Simulation summary

Ba2AuAs3 (Fmmm) by r²SCAN+rVV10 => calculated band gap with spin-orbit coupling 0.00 eV
Cs3Tl2MgBr9 (P-3m1) by r²SCAN+rVV10 => calculated band gap with spin-orbit coupling 0.00 eV
Sc2Ir3Ga (P-3m1) by r²SCAN => calculated band gap with spin-orbit coupling 0.00 eV
LaHfCu (P4/nmm) by r²SCAN => calculated band gap with spin-orbit coupling 0.00 eV
MgHfP2 (R-3m) by HSE => calculated band gap with spin-orbit coupling 0.00 eV
Hg5TeSe4 (P3m1) by HSE => calculated band gap with spin-orbit coupling 0.00 eV
HgTe0.114S0.886 (F-43m), configurationally random alloy by HSE => calculated band gap with spin-orbit coupling 0.21 eV, calculated gap bowing 0.60 eV, bowing with spin-orbit coupling 0.14 eV
La2IrGe2 (C2/m) by r²SCAN => calculated band gap with spin-orbit coupling 0.00 eV
In0.111Ga0.889As (F-43m), configurationally random alloy by HSE => calculated band gap with spin-orbit coupling 1.17 eV, calculated gap bowing 0.61 eV
Mn3Sn2Se2 (R-3m) by r²SCAN => calculated band gap with spin-orbit coupling 0.00 eV
Ca14HgCdO16 (P4/mmm) by HSE => calculated band gap with spin-orbit coupling 2.74 eV, density 4.26 g/cm³, energy above competing phases 22 meV/atom
Pd4SbTe (Cmc21) by r²SCAN => calculated band gap with spin-orbit coupling 0.00 eV
La3Mg3IrAu2 (P-62m) by r²SCAN => calculated band gap with spin-orbit coupling 0.00 eV
Ca2IrIn8 (P4/mmm) by r²SCAN => calculated band gap with spin-orbit coupling 0.00 eV
Y2NiPt2 (Immm) by r²SCAN => calculated band gap with spin-orbit coupling 0.00 eV
Y2Pd3Pt3 (Pmmm) by r²SCAN => calculated band gap with spin-orbit coupling 0.00 eV